Calculated properties

Ruddlesden-Popper Ba2SnO4 (I4/mmm), +0.8% uniaxial strain along [001] by DFT (PBEsol) => mean electron mass 0.38 m_e
Lu6AlGaO12 (R-3, No. 148) by DFT (PBE) => mean electron mass 0.46 m_e
YScGaN3 (P3m1, No. 156), -2.25% equibiaxial strain in (0001) by mBJ => mean electron mass 0.44 m_e
tetragonal rutile tin(IV) oxide, pressure: 12 GPa by DFT (PBE) => mean electron mass 0.21 m_e; vs lab value: SnO2 (P42/mnm) at ambient pressure: electron mass = 0.3 m_e (density-of-states)
Sr3BiBr3 (Pm-3m) by r²SCAN+rVV10 => mean electron mass 0.49 m_e
reidite (ZrSiO4) (I41/a) by DFT (PBEsol) (remark: doubtful) => mean electron mass 3.44 m_e
KNa3I4 (Pm-3m, No. 221) by DFT (LDA) => mean electron mass 0.27 m_e
sphalerite-type cadmium(II) telluride by DFT (PBEsol) => mean electron mass 0.05 m_e; vs lab value: electron mass = 0.11 m_e (zincblende, 300 K)
zinc-blende ZnSe (F-43m, No. 216), +0.75% equibiaxial strain in (001) by DFT (PBE) => mean electron mass 0.09 m_e; vs lab value: unstrained ZnSe (F-43m): electron mass = 0.137 m_e (bare mass, polaron effect removed, cyclotron resonance)
AlBP2 (P-4m2, No. 115), pressure: 10 GPa by DFT (PBEsol) (remark: doubtful: the gap is so narrow that the bands may be inverted) => mean electron mass 0.42 m_e
caesium silver bismuth chloride double perovskite by DFT (r2SCAN) => mean electron mass 0.38 m_e
cubic boron antimonide by DFT (LDA) (remark: doubtful: the k-points may have missed a band edge, or a crossing of bands) => mean electron mass 0.35 m_e
Na4H3I (Pm-3m, No. 221) by DFT (LDA) => mean electron mass 0.45 m_e
SiGe5N8 (Pm, No. 6), +2.4% equibiaxial strain in (001) by PBE+D3 => mean electron mass 0.26 m_e
Cd3SnSe5 (P1, No. 1) by r²SCAN+rVV10 => mean electron mass 0.14 m_e
CaZn2As2 (P-3m1), at 6 GPa by DFT (PBE) => mean electron mass 0.29 m_e
AlB2N3 (I-4m2) by DFT (LDA) => mean electron mass 0.43 m_e
W2Mo2S7Se (Pm, No. 6), (001)-plane biaxial strain: -2.4%, cell clamped out of plane by r²SCAN+D3(BJ) (remark: doubtful) => mean electron mass 0.69 m_e
CdS (P63mc), on the lattice of CdSe by r²SCAN+D3(BJ) => mean electron mass 0.14 m_e; vs lab value: unstrained CdS (P63mc): electron mass = 0.2 m_e (300 K)
Zr3Hf2O10 (C2/m, No. 12) by mBJ => mean electron mass 1.29 m_e
MgO (magnesium monoxide) (Fm-3m, No. 225), pressure: 4.5 GPa by r²SCAN+D4 => mean electron mass 0.38 m_e
AlScIn2N4 (R-3m, No. 166) by DFT (PBEsol) => mean electron mass 0.48 m_e
Mg3ZnO4 (Pm-3m, No. 221), -2% equibiaxial strain in (001) by PBEsol+D3(BJ) => mean electron mass 0.28 m_e
tetragonal germanium disulphide (I-42d, No. 122) by DFT (PBEsol) => mean electron mass 0.85 m_e